Computed values

At the DFT-LDA level, Ca3Mn6S2I16 in C2/m (close pair) shows a calculated energy gap between occupied and unoccupied states of 0.330 eV.

At the r2SCAN with HSE06 band edges level, H in an interstitial position (H(i)) in Cu2GeS4Sr in P3_221 (growth conditions most conducive to defect formation) shows an E_form (E_F at midgap) of 1.53 eV.

At the r²SCAN level, Cd3Hg2STe4 in R3m shows a frequency of the lowest Γ-point optical mode (negative values denote imaginary frequencies) of 16.18 cm^-1.

At the r2SCAN+rVV10 with HSE06 band edges level, substitutional As on the S site (As(S)) in NbS4 in C2/c (8f lattice site located at 0.25, 0.44, 0.56) shows an unpaired electron count at charge 0 of 1 and an unpaired electron count at charge -1 of 0.00.

According to DFT-LDA, PbS2Sn in P4/mmm has an atomic volume of 24 Å3/atom.

At the r²SCAN level, Co5Ni3 in Cmmm (+2.25% [100] uniaxial strain) shows an atomic volume of 11 Å3/atom.

According to r²SCAN, AlCaGa in P4/nmm has an imaginary dielectric function ε_2 (interband only) at 0.5 eV of 15, an imaginary dielectric function ε_2 (interband only) at 0.75 eV of 12, an imaginary dielectric function ε_2 (interband only) at 1 eV of 9.0, an imaginary dielectric function ε_2 (interband only) at 1.25 eV of 14, an imaginary dielectric function ε_2 (interband only) at 1.5 eV of 19 and an imaginary dielectric function ε_2 (interband only) at 2 eV of 31.

According to HSE06 with spin–orbit coupling, holes in hexagonal BaH2 has a thermoelectric power at 900 K and a carrier density of 1e+18 cm⁻³ of 568 μV/K, a thermoelectric power at 900 K and a carrier density of 1e+19 cm⁻³ of 371 μV/K, a thermoelectric power at 900 K and a carrier density of 1e+20 cm⁻³ of 182 μV/K and a thermoelectric power at 900 K and a carrier density of 1e+21 cm⁻³ of 65 μV/K.

According to GGA-PBEsol, N6Nb4TaZr in P-6m2 has a calculated band-gap energy of 0.0 eV.

At the r2SCAN+rVV10 level, Ga2Se3TeZn in P1 shows an elastic modulus c45 of -1.0 GPa, an elastic modulus c46 of 0.2 GPa and an elastic modulus c56 of 1.2 GPa.

According to r2SCAN+rVV10 with HSE06 band edges, the rhombohedral LaAlO3 (11-20)/ZnTe (110) interface has a valence band offset of LaAlO3 with respect to ZnTe of -3.03 eV and a conduction band offset of LaAlO3 with respect to ZnTe of 0.18 eV.

At the HSE level, CrCu2ZnN in P4/mmm (-4.5% biaxial strain in the (001) plane, other dimensions held) shows a near-Fermi-level density of states (DOS, window half-width ≈ 0.2 eV) of 0.174 states/eV per atom, a spin polarisation of the electronic states near the Fermi level of -20.25 % and a highest spin magnetic moment among all atomic sites of 2.696 μ_B.

According to r2SCAN+rVV10, AsBr2Gd2 in P-3m1 has a magnetization M of 0.0 μB per atom.

According to r²SCAN, CaPd2Ga3 in P6/mmm has an atomic volume of 18 Å3/atom.

At the HSE level, CuO8W2Zn in P1 shows a maximum absolute local magnetic moment on Cu (atomic-sphere integration) of 0.78 μ_B.

At the HSE06 with spin–orbit coupling level, the ZnCdSe (Zn fraction 0.375)/ZnMgSe (Zn fraction 0.375) interface, pseudomorphic on InP(001) shows a conduction band offset of Zn0.375Mg0.625Se with respect to Zn0.375Cd0.625Se of 0.785 eV, a valence band offset of Zn0.375Cd0.625Se with respect to Zn0.375Mg0.625Se of 0.505 eV, a calculated band gap E_g of Zn0.375Cd0.625Se of 1.62 eV and a calculated band gap E_g of Zn0.375Mg0.625Se of 2.91 eV.